compound; symmetry; theory; result
Mg3Pd3In2; Immm, orthorhombic; DFT-r2SCAN; resistivity times mean free path along worst axis 21.9 ×10⁻¹⁶ Ω m²
ordered MnFe2Ge0.5Si0.5; R-3m, rhombohedral; DFT-r2SCAN; resistivity times mean free path along worst axis 25.4 ×10⁻¹⁶ Ω m²
ThMn12-type YFe12; I4/mmm; DFT-r2SCAN; "resistivity times mean free path along worst axis 18.1 ×10⁻¹⁶ Ω m²; spin polarisation of current 66 %"
Pt5Cu2Al; Pbam, orthorhombic; DFT-r2SCAN; resistivity times mean free path along worst axis 17.1 ×10⁻¹⁶ Ω m²
SrAg2ZnAl; Imm2; DFT-r2SCAN; resistivity times mean free path along worst axis 22.1 ×10⁻¹⁶ Ω m²
La2Pd2Pt4Si; I4/mmm, tetragonal; DFT-r2SCAN; resistivity times mean free path along worst axis 25.6 ×10⁻¹⁶ Ω m²
BaPt2Cd4; P4_2/mnm, tetragonal; DFT-r2SCAN; resistivity times mean free path along worst axis 21.8 ×10⁻¹⁶ Ω m²
Zr3PdS; Cmcm, orthorhombic; DFT-r2SCAN; resistivity times mean free path along worst axis 25.9 ×10⁻¹⁶ Ω m²